DFT results

When Al2GeTe (space group I-42d) is calculated with r2SCAN, the bulk modulus is 56 GPa.
When BMg3N3 (space group P6_3/m) is calculated with PBEsol, the bulk modulus is 137 GPa.
We ran PBEsol on Hf3O8Pd (space group P2) and found that its bulk modulus is 182 GPa.
When monoclinic Cu2SiS3 (space group Cc) is calculated with r2SCAN, the bulk modulus is 88 GPa.
When BrCGd (space group C2/m) is calculated with r²SCAN+rVV10, the bulk modulus is 33 GPa.
We ran r²SCAN+rVV10 on C18H20N4 (space group P-1) and found that its bulk modulus is 11 GPa.
We ran r²SCAN+rVV10 on NaCN2H (space group Pbcm) and found that its bulk modulus is 34 GPa.
When Ca2FeRhSn4 (space group Amm2) is calculated with r2SCAN, the bulk modulus is 65 GPa.
When CdPbBr6 (space group R-3) is calculated with HSE06, the bulk modulus is 17 GPa.
We ran PBEsol on BiNd2O2 (space group I4/mmm) and found that its bulk modulus is 69 GPa.
When F4Ir (space group Fdd2) is calculated with r2SCAN, the bulk modulus is 42 GPa.
We ran PBEsol on SrLaPdIn (space group F-43m) and found that its bulk modulus is 52 GPa.